When Cd5HgTe6 in P31m is calculated with r2SCAN, the conventional cell volume is 424.0 Å³, the number of formula units Z is 1 and the volume per atom is 35.33 Å³.

We ran rev-vdW-DF2 on HfGe5N8 in R-3m and found that its unit cell volume (hexagonal axes) is 461.6 Å³ and its number of atoms in the cell is 42.

When Ru3Si in Fm-3m is calculated with r2SCAN (remark: doubtful), the cell volume V (Z = 4) is 217.1 Å³ and the volume per atom is 13.57 Å³.

When Li8Hf3TiN8 in P3m1 is calculated with r2SCAN, the unit cell volume is 192.4 Å³ and the number of atoms in the cell is 20.

When Rh3Ag2Sb in P-3m1 is calculated with r2SCAN+SOC, the volume of the conventional unit cell (Z = 1) is 94.76 Å³.

We ran r2SCAN on La2AgAu in Amm2 and found that its unit cell volume is 225.4 Å³ and its number of atoms in the cell is 8.

When Ra2HgSeO6 in Fm-3m is calculated with r2SCAN, the cell volume V (40 atoms) is 590.4 Å³.

When MgCdZn2Se4 in Pm is calculated with PBEsol, the unit-cell volume (8 atoms) is 197.6 Å³ and the volume per atom is 24.69 Å³.

When SLAO in I4mm is calculated with PET-OMat-S (machine-learned potential), the unit-cell volume is 181.0 Å³ and the number of formula units Z is 2.

When MgHgTe2 in P-4m2 is calculated with PET-OMat-S+D3(BJ) (machine-learned potential), the cell volume (4 atoms) is 136.0 Å³ and the volume per atom is 33.99 Å³.

We ran r2SCAN on RuAl5 in P2/m and found that its cell volume is 89.23 Å³ and its number of atoms in the cell is 6.

We ran r2SCAN+rVV10 on C10H24Cl2GeP2 in C2/c and found that its cell volume (Z = 4) is 1465 Å³.

When InGaBSb3 in Cm is calculated with PBE, the conventional cell volume (Z = 4) is 660.5 Å³.

We ran r2SCAN+rVV10 on Na3Al16Ge2 in Cmmm and found that its volume of the conventional unit cell (Z = 2) is 766.5 Å³.

When Y2ThRu3 in P-3m1 is calculated with r2SCAN, the cell volume V (6 atoms) is 122.2 Å³.

We ran r2SCAN on Ru2Ir in Cmcm and found that its cell volume V (Z = 4) is 164.5 Å³.

When Al3TaO7 in P-1 is calculated with r2SCAN, the unit cell volume is 211.0 Å³ and the number of atoms in the cell is 22.

When Ca122 in I4/mmm is calculated with r2SCAN+rVV10, the volume of the conventional unit cell (Z = 2) is 182.6 Å³ and the volume per atom is 18.26 Å³.

We ran PBE on SrRh2As2 in I4/mmm and found that its cell volume (10 atoms) is 201.9 Å³.

When NiRh2Cu5 in Pmmm is calculated with PBEsol, the cell volume is 95.34 Å³ and the number of atoms in the cell is 8.

When Cu2NCl in P3m1 is calculated with AM05, the conventional cell volume (4 atoms) is 56.84 Å³.

We ran PBEsol on WCr7N8 in P3m1 and found that its unit-cell volume is 131.0 Å³ and its number of formula units Z is 1.

When PbHg2ZnTe4 in I-4 is calculated with sX-LDA, the volume of the conventional unit cell (16 atoms) is 568.4 Å³.

When MgZn3O4 in Pmm2 is calculated with PBE+U, the cell volume V (8 atoms) is 91.75 Å³ and the volume per atom is 11.47 Å³.

We ran PBEsol on Pb2FeO3 in Immm and found that its volume of the unit cell is 180.9 Å³ and its number of atoms in the cell is 12.

When Zr2NiGe in P21/m is calculated with SevenNet-0 (machine-learned potential) (remark: doubtful: it relaxed to a cell whose proportions differ from the given one's by over 8%), the cell volume V is 144.9 Å³, the number of atoms in the cell is 8 and the volume per atom is 18.11 Å³.

When TiSnSe4 in Cmmm is calculated with r2SCAN, the unit cell volume is 302.0 Å³ and the number of formula units Z is 2.

When PbTi3O7 in P21/m is calculated with HSE06, the cell volume V (22 atoms) is 292.6 Å³ and the volume per atom is 13.30 Å³.

We ran LDA on zirconium silicate in F-43m and found that its conventional cell volume (Z = 4) is 548.8 Å³.

When KZnSiO2(BO3) in P212121 is calculated with r2SCAN, the unit cell volume is 519.8 Å³, the number of atoms in the cell is 36 and the volume per atom is 14.44 Å³.

We ran r2SCAN on LaNiAl11 in C2/m and found that its unit cell volume (Z = 2) is 440.7 Å³ and its volume per atom is 16.95 Å³.

When NaSr2AcSe4 in P2/m is calculated with MS-B86bl, the cell volume is 251.3 Å³ and the number of formula units Z is 1.